Computed values

SrCdBiH (space group P4/nmm) | DFT (r2SCAN) | formation energy -0.57 eV/atom